First-principles data

Compound; Symmetry; Functional; Result
Ca3SbP; R3c, #161; r²SCAN; "conventional cell volume (hexagonal axes) 945.6 Å³; number of atoms in the cell 30"
LiBSiO4; I-4; PET-OMat-S (machine-learned potential); "cell volume 136.2 Å³; number of formula units Z 2"
Pm4Si3; I-43d, #220; r²SCAN; "volume of the conventional unit cell 741.2 Å³; number of formula units Z 4"
MoCr3B4; Cm, #8; GGA-PBEsol; "unit cell volume 139.3 Å³; number of atoms in the cell 16"